DFT results

HSE06 hybrid DFT run on zinc-blende ZnS (F-43m, #216), V(S) finished: charge-state transition level (2+/0) referenced to the VBM = 1.62 eV, charge-state transition level (2+/0) under the CBM = 1.75 eV, charge-state transition level (0/−) referenced to the VBM = 3.10 eV, charge-state transition level (0/−) under the CBM = 0.27 eV, charge-state transition level (−/2−) referenced to the VBM = 3.14 eV, charge-state transition level (−/2−) under the CBM = 0.24 eV
r2SCAN meta-GGA run on Al5 Mn3 (I4/mmm, #139) finished: crystal density = 4.42 g cm⁻³, decomposition energy (negative if stable) = -10 meV atom⁻¹, E_coh = 3.74 eV atom⁻¹, density of states at the Fermi level = 0.29 per eV per atom
r2SCAN+rVV10 run on CoAl(110)/Si(110) stack (remark: this method failed a lab check: work of separation) finished: W_sep = 3.10 J m⁻²
r2SCAN meta-GGA run on La2 Mn1 P4 Pd3 (P-4m2, #115) finished: E_form = -1.1 eV atom⁻¹
r2SCAN+U run on Br6 Li1 Na2 U1 (P2₁/c, #14) finished: average atomic basin volume of sodium from Bader analysis = 10.6 Å3, average atomic basin volume of lithium from Bader analysis = 4.1 Å3, average atomic basin volume of uranium from Bader analysis = 22.6 Å3, average atomic basin volume of bromine from Bader analysis = 40.8 Å3
r2SCAN shifted to the HSE06 gap run on Sc2(SO3)3 (P63/m) finished: static index of refraction (electronic only) = 1.71, optical permittivity ε_opt = 2.93, real part of the complex refractive index at 589 nm = 1.74, long-wavelength Δn = 0.077, Δn at 589 nm = 0.080, Abbe number = 40
r2SCANh run on stannite-type CuMn2InSe4 (I-42m) finished: calculated smallest direct gap = 1.807 eV, maximum local spin moment = 4.486 μ_B
r2SCAN meta-GGA run on Ag1 Ir1 La2 Pd1 (P4/nmm, #129) finished: Drude plasma energy ħΩ_p = 3.79 eV, rms band velocity at the Fermi level = 6.31 ×10⁵ m/s, interconnect figure of merit ρλ = 22.6 ×10⁻¹⁶ Ω m², lowest Drude plasma frequency = 2.45 eV, largest intraband plasma frequency = 4.31 eV, resistivity × MFP along the best axis = 18.0 ×10⁻¹⁶ Ω m²
r2SCAN meta-GGA run on Pa2H5 (Ibam) finished: wavelength at the reflectance minimum = 400 nm, reflectance R(λ_dip) = 32 %
r2SCAN meta-GGA run on Cu1 Ni1 Ti1 (Pnma, #62) finished: Ti-site Vzz = 1.55 ×10²¹ V/m², (Vxx − Vyy)/Vzz at the Ti site = 0.51, absolute value of eQV_zz/h at the titanium nucleus = 9.23 MHz, highest-frequency Ti NQR line = 1.92 MHz, Ni-site Vzz = -3.31 ×10²¹ V/m², (Vxx − Vyy)/Vzz at the Ni site = 0.32
r2SCAN+rVV10 run on amorphous Si59B32Al9 oxynitride with 6% N (remark: a learned potential made the glass) finished: mass per unit volume = 2.163 g cm⁻³, elastic modulus (E) = 60.700 GPa, cation coordination number (mean) = 3.653, mean bond length = 1.575 Å, energy of formation ΔEf = -2.703 eV atom⁻¹
r2SCAN+rVV10 run on molybdenum disulfide (MoS₂) (P6₃/mmc, #194) finished: VB1–VB2 splitting = 0.46 eV
r2SCAN meta-GGA run on La2Cu4Zn5 (Fmmm) finished: lightness in the CIE L*a*b* color space = 80, CIE a* = 2, CIE b* = 3, C*ab = 3
PET-OMAD-S (machine-learned potential) run on ZrTiPt (Imma) finished: lowest optical-branch frequency at the BZ center (negative for an imaginary mode) = 61.47 1/cm
r2SCAN+rVV10 run on KMgF₃(100)/AlGaAs₂(100) [zincblende (110)] stack, coincidence cell 4 finished: W_sep = 0.470 J m⁻², shortest nearest-neighbor distance across the interface = 1.88 Å, interfacial dipole shift = -0.802 eV
r2SCAN meta-GGA run on Hg1 Ru1 Th1 (Cmcm, #63) finished: average net Bader charge per Th atom = 1.50 e, average net Bader charge per Ru atom = -1.10 e, average net Bader charge per Hg atom = -0.40 e